First-principles data

1. LaMg6Zn2 in P4/mmm: DFT (r2SCAN) intraband plasma frequency 5.06 eV, rms Fermi velocity ⟨v_F²⟩^(1/2) 7.32 ×10⁵ m/s, interconnect figure of merit ρλ 14.9 ×10⁻¹⁶ Ω m², lowest plasma frequency ωp 4.64 eV, largest principal plasma frequency 5.25 eV, ρ × λ (best axis) 14.0 ×10⁻¹⁶ Ω m²
2. Bi₂In₂Se₅ in P3̄m1: r2SCAN+rVV10 intraband plasma frequency 1.54 eV, rms Fermi velocity ⟨v_F²⟩^(1/2) 3.89 ×10⁵ m/s, interconnect figure of merit ρλ 84.9 ×10⁻¹⁶ Ω m², lowest plasma frequency ωp 1.01 eV, largest principal plasma frequency 1.75 eV, ρ × λ (best axis) 67.7 ×10⁻¹⁶ Ω m²
3. ordered Hf₂In₀.₅Al₀.₅ in C2/m: DFT (r2SCAN) intraband plasma frequency 3.30 eV, rms Fermi velocity ⟨v_F²⟩^(1/2) 4.36 ×10⁵ m/s, interconnect figure of merit ρλ 21.7 ×10⁻¹⁶ Ω m², lowest plasma frequency ωp 2.32 eV, largest principal plasma frequency 4.40 eV, ρ × λ (best axis) 14.2 ×10⁻¹⁶ Ω m²
4. Y2MgMnC in P4/mmm: DFT (r2SCAN) intraband plasma frequency 2.10 eV, rms Fermi velocity ⟨v_F²⟩^(1/2) 2.77 ×10⁵ m/s, interconnect figure of merit ρλ 37.0 ×10⁻¹⁶ Ω m², lowest plasma frequency ωp 1.89 eV, largest principal plasma frequency 2.19 eV, ρ × λ (best axis) 34.2 ×10⁻¹⁶ Ω m²
5. Mg₄Ni₂Ga₃ in C2/m: DFT (r2SCAN) intraband plasma frequency 4.80 eV, rms Fermi velocity ⟨v_F²⟩^(1/2) 7.09 ×10⁵ m/s, interconnect figure of merit ρλ 15.9 ×10⁻¹⁶ Ω m², lowest plasma frequency ωp 3.94 eV, largest principal plasma frequency 5.52 eV, ρ × λ (best axis) 13.0 ×10⁻¹⁶ Ω m²
6. Y2RuPdAl4 in Amm2: DFT (r2SCAN) intraband plasma frequency 3.60 eV, rms Fermi velocity ⟨v_F²⟩^(1/2) 3.98 ×10⁵ m/s, interconnect figure of merit ρλ 16.2 ×10⁻¹⁶ Ω m², lowest plasma frequency ωp 3.13 eV, largest principal plasma frequency 4.29 eV, ρ × λ (best axis) 12.1 ×10⁻¹⁶ Ω m²
7. AuSb in P6₃/mmc: DFT (r2SCAN) intraband plasma frequency 7.91 eV, rms Fermi velocity ⟨v_F²⟩^(1/2) 11.7 ×10⁵ m/s, interconnect figure of merit ρλ 9.63 ×10⁻¹⁶ Ω m², lowest plasma frequency ωp 7.71 eV, largest principal plasma frequency 8.28 eV, ρ × λ (best axis) 8.68 ×10⁻¹⁶ Ω m²
8. L12 AgAu3 in Pm-3m: DFT (r2SCAN) intraband plasma frequency 8.53 eV, rms Fermi velocity ⟨v_F²⟩^(1/2) 13.6 ×10⁵ m/s, interconnect figure of merit ρλ 9.56 ×10⁻¹⁶ Ω m²
9. BiIn₄Te₃ in I4/mmm: r2SCAN+rVV10 intraband plasma frequency 6.06 eV, rms Fermi velocity ⟨v_F²⟩^(1/2) 11.5 ×10⁵ m/s, interconnect figure of merit ρλ 15.5 ×10⁻¹⁶ Ω m², lowest plasma frequency ωp 5.79 eV, largest principal plasma frequency 6.20 eV, ρ × λ (best axis) 14.6 ×10⁻¹⁶ Ω m²
10. Sr₈Mg₂Ga in C2/m: DFT (r2SCAN) intraband plasma frequency 1.78 eV, rms Fermi velocity ⟨v_F²⟩^(1/2) 2.80 ×10⁵ m/s, interconnect figure of merit ρλ 48.0 ×10⁻¹⁶ Ω m², lowest plasma frequency ωp 1.40 eV, largest principal plasma frequency 1.96 eV, ρ × λ (best axis) 39.6 ×10⁻¹⁶ Ω m²
11. RhPd₄Al₅ in P4/mmm: DFT (r2SCAN) intraband plasma frequency 6.55 eV, rms Fermi velocity ⟨v_F²⟩^(1/2) 8.32 ×10⁵ m/s, interconnect figure of merit ρλ 10.4 ×10⁻¹⁶ Ω m², lowest plasma frequency ωp 6.43 eV, largest principal plasma frequency 6.61 eV, ρ × λ (best axis) 10.1 ×10⁻¹⁶ Ω m²
12. ZrNbSi in I4/mmm: DFT (r2SCAN) intraband plasma frequency 4.49 eV, rms Fermi velocity ⟨v_F²⟩^(1/2) 5.58 ×10⁵ m/s, interconnect figure of merit ρλ 14.4 ×10⁻¹⁶ Ω m², lowest plasma frequency ωp 3.51 eV, largest principal plasma frequency 4.91 eV, ρ × λ (best axis) 12.5 ×10⁻¹⁶ Ω m²